First-principles data

With r2SCAN+rVV10, we obtain for the (001) surface of BiAlS3 in P21/c (ending in S over Al) a depth of empty surface states below the conduction band minimum of 0.14 eV and a half the trace of the surface stress tensor (tensile positive) of -1.3 N/m.
With DFT-r2SCAN, we obtain for the (110) surface of LiCaMgSiN<sub>3</sub> in #12 (terminated by N over LiCa) a depth of empty surface states below the conduction band minimum of 1.35 eV and a half the trace of the surface stress tensor (tensile positive) of 1.1 N/m.
With r2SCAN+rVV10, we obtain for the (001) surface of ordered Ba<sub>3</sub>As<sub>1.5</sub>P<sub>0.5</sub> in #14 (terminated by a half-occupied layer of Ba<sub>2</sub>As<sub>2</sub> over 2 Ba) a depth of empty surface states below the conduction band minimum of 0.22 eV and a half the trace of the surface stress tensor (tensile positive) of -0.2 N/m.
Calculations on the (011) surface of wolframite-type ScTaO4 in P2/c (ending in O over Sc) with DFT-r2SCAN yield a depth of empty surface states below the conduction band minimum of 0.13 eV and a half the trace of the surface stress tensor (tensile positive) of 0.8 N/m.
With DFT-r2SCAN, we obtain for the (110) surface of sulvanite-type Cu<sub>3</sub>TaS<sub>4</sub> (terminated by a half-occupied layer of Cu<sub>2</sub>S<sub>2</sub> over CuTaS<sub>2</sub>) a depth of empty surface states below the conduction band minimum of 0.33 eV and a half the trace of the surface stress tensor (tensile positive) of 0.1 N/m.
Calculations on the (100) surface of tetragonal YOF in #129 (terminated by a half-occupied layer of YOF over YOF) with DFT-r2SCAN yield a depth of empty surface states below the conduction band minimum of 0.83 eV and a half the trace of the surface stress tensor (tensile positive) of 1.4 N/m.
Calculations on the (102) surface of Cu<sub>2</sub>BeSiSe<sub>4</sub> in #121 (terminated by Cu<sub>2</sub>BeSiSe<sub>4</sub> over Cu<sub>2</sub>BeSiSe<sub>4</sub>) with DFT-r2SCAN yield a depth of empty surface states below the conduction band minimum of 0.82 eV and a half the trace of the surface stress tensor (tensile positive) of 0.8 N/m.
Calculations on the (100) surface of BaCaCoN<sub>2</sub> (barium calcium cobalt nitride) in #12 (terminated by N over Ba) with DFT-r2SCAN (remark: The ionisation energy lies outside the usual range, so it may be wrong) yield a depth of empty surface states below the conduction band minimum of 0.20 eV and a half the trace of the surface stress tensor (tensile positive) of 0.6 N/m.
With DFT-r2SCAN, we obtain for the (011) surface of NaAg<sub>3</sub>O<sub>2</sub> (sodium silver oxide) in #72 (terminated by a half-occupied layer of Na over O) a depth of empty surface states below the conduction band minimum of 0.26 eV and a half the trace of the surface stress tensor (tensile positive) of 1.1 N/m.